First-principles data

With Boltzmann equation in the hybrid HSE06, we obtain for GaInTeO6 (P321, No. 150) (temperature: 300) a mean lattice thermal conductivity in HSE06 at 300 K of 8.7 W/(m K), a lattice thermal conductivity in its worst direction at 300 K by the Boltzmann equation in HSE06 of 8.58 W/(m K), a ratio of the best direction's lattice thermal conductivity to the worst's at 300 K by the Boltzmann equation in HSE06 of 1.04, a mean width of the phonons, as a share of their frequency, at 300 K by the Boltzmann equation in HSE06 of 1.37 % and a share of the lattice thermal conductivity that is tunnelling between modes at 300 K by the Boltzmann equation in HSE06 of 5.34 %.